First-principles data

Task: estimate the r2SCAN meta-GGA result for Cd$_2$HfO$_6$Pb (R3).
Answer: first-neighbor distance r(Hf–O) 2.05 Å, first-neighbor distance r(Pb–O) 2.14 Å and first-neighbor distance r(Cd–O) 2.21 Å

Task: estimate the r2SCAN meta-GGA result for CrNbTa$_2$ (P4/mmm).
Answer: first-neighbor distance r(Ta–Cr) 2.70 Å and first-neighbor distance r(Ta–Nb) 2.85 Å

Q: What does r2SCAN meta-GGA give for La$_3$Pd$_2$Ru (Cmmm)?
A: The average partial charge on lanthanum by Bader partitioning is 1.31 e, the average partial charge on ruthenium by Bader partitioning is -1.44 e and the average partial charge on palladium by Bader partitioning is -1.25 e.

Task: estimate the r2SCAN with HSE06 band edges result for an O interstitial (O$_\text{i}$) in strontium tungstate (P4/nbm) (at the chemical potential limit most favorable to the defect) (remark: further charges may be stable).
Answer: formation energy at the VBM for charge state +2 1.08 eV, formation energy at the VBM for charge state +1 1.49 eV, formation energy at the VBM for charge state 0 2.77 eV, formation energy at the VBM for charge state -1 5.51 eV and formation energy at the VBM for charge state -2 8.17 eV

Q: What does HSEsol give for CaCd$_{24}$Mg$_7$Te$_{32}$ (Fmm2)?
A: The magnetization M is 0.0 μ_B/atom.

Experimentally, unstrained BiFeO3 (perovskite, R3c) has an ordered moment of 3.7 μB (for Fe, neutron diffraction).
Task: estimate the HSE06 hybrid DFT result for rhombohedral BFO (-2% (10-10) biaxial strain).
Answer: calculated min. direct gap 3.469 eV, maximum site-projected spin moment 4.052 μ_B, E$_{strained}$ − E$_{unstrained}$ 4.353 meV/atom and mean in-plane normal stress in the tension-positive convention -2.818 GPa

Task: estimate the HSE06 hybrid DFT result for a chemically disordered alloy of Ba$_5$Nb$_{0.5}$Ta$_{3.5}$O$_{15}$ (P-3m1).
Answer: calculated band gap with SOC 4.35 eV, calculated minimum direct band gap 4.45 eV, calculated band gap bowing parameter 0.68 eV and SOC-corrected bandgap bowing parameter 0.42 eV

Task: estimate the r2SCAN meta-GGA result for Ba2Ag4In3Ga (P-4m2) (-0.5% uniaxial strain along [110]).
Answer: average transverse strain 0.212 %